Simulation summary

Within HSE06, a Ge vacancy (VGe) in ZnGa$_2$GeN$_4$ in No. 121 (remark: further charges may be stable) is found to have a (4+/3+) charge transition level above the VBM of 0.38 eV, a (4+/3+) charge transition level below the CBM of 2.61 eV, a (3+/2+) charge transition level above the VBM of 0.84 eV, a (3+/2+) charge transition level below the CBM of 2.15 eV, a (2+/+) charge transition level above the VBM of 1.06 eV and a (2+/+) charge transition level below the CBM of 1.93 eV.
Within r2SCAN, In on Ga's site in amorphous Ga2O3 (mean over sites) (remark: the same calculation in HSE06 failed its lab check; a learned potential made the glass; only 2 of 6 sites gave a value) is found to have a (0/-) charge transition level above the VBM of 3.65 eV and a (-/2-) charge transition level above the VBM of 2.43 eV.
A F dopant on a Se site (FSe) in Ge$_2$TeSe in No. 6 was studied in r2SCAN+rVV10 with HSE06 band edges, where its (0/-) charge transition level above the VBM equals 0.00 eV and its (0/-) charge transition level below the CBM equals 0.20 eV.
A Sb vacancy (VSb) in Li$_3$DySb$_2$ in No. 164 was studied in r2SCAN with HSE06 band edges (remark: further charges may be stable; 4f levels left out), where its (+/0) charge transition level above the VBM equals 0.12 eV and its (+/0) charge transition level below the CBM equals 0.01 eV.
A defect pair of a C dopant on a Si site and a P dopant on a Si site (CSi–PSi) in beta-silicon nitride was studied in PBE0 (remark: C_Si–P_Si(-5) can rearrange into a lower defect; C_Si–P_Si(-5) has rearranged away from the named sites; the host may rearrange around C_Si–P_Si(-5); C_Si–P_Si(-5) may not be converged; some electrons of C_Si–P_Si(-5) may be the host's own), where its (3-/5-) charge transition level above the VBM equals 5.68 eV.
A Mo dopant on an As site (MoAs) in cesium tetrathioarsenate in No. 62 was studied in r2SCAN+rVV10 with HSE06 band edges, where its (+/0) charge transition level above the VBM equals 1.95 eV, its (+/0) charge transition level below the CBM equals 1.52 eV, its (0/-) charge transition level above the VBM equals 2.96 eV and its (0/-) charge transition level below the CBM equals 0.51 eV.
Within r2SCAN, a defect pair of a F dopant on an O site and an interstitial H atom ($\mathrm{F_{O}}$–$\mathrm{H_{i}}$) in magnesia is found to have a (2+/0) charge transition level above the VBM of 2.87 eV.
A native Sc interstitial ($\mathrm{Sc_{i}}$) in Sc$_2$TeS$_2$ in No. 71 was studied in r2SCAN+rVV10 with HSE06 band edges (remark: further charges may be stable), where its (3+/2+) charge transition level above the VBM equals 0.76 eV and its (3+/2+) charge transition level below the CBM equals 0.77 eV.